* V3ZnO7 (Pnma, orthorhombic): r2SCAN meta-GGA unit-cell volume (Z = 4) 534.6 Å³
* SrAg2SiTe4 (I222): GGA-PBEsol conventional cell volume (16 atoms) 467.2 Å³
* Mo3TiNb2 (Cmm2, orthorhombic): GGA-PBEsol unit cell volume 193.3 Å³, number of atoms in the cell 12
* Pt6Hf4CdMg3 (Pm, monoclinic): rVV10 unit cell volume 272.5 Å³, number of formula units Z 1
* GdRuSb2 (P4/nmm): r2SCAN meta-GGA volume of the conventional unit cell (Z = 2) 187.2 Å³
* Sr2ZrTiO6 (C2/m): GGA-PBEsol volume of the unit cell 254.5 Å³, number of formula units Z 2
* Sr2P (I4_1/amd, tetragonal): MACE-MPA-0 (machine-learned potential) volume of the unit cell 487.0 Å³, number of atoms in the cell 12
* B6P3BiSb2 (P3m1, trigonal): GAM unit cell volume (12 atoms) 181.0 Å³
* RuNiNa2O6 (P2_1/c, monoclinic): r2SCAN+U unit cell volume 211.6 Å³, number of atoms in the cell 20
* Pb2RuNbO6 (I4/m): GGA-PBEsol unit-cell volume (Z = 2) 251.1 Å³
* V2Pd (P4/nmm): vdW-DF-cx unit cell volume 81.36 Å³, number of atoms in the cell 6, volume per atom 13.56 Å³
* VRh3 (Pm-3m): r2SCAN+D3(BJ) volume of the conventional unit cell 53.03 Å³, number of atoms in the cell 4, volume per atom 13.26 Å³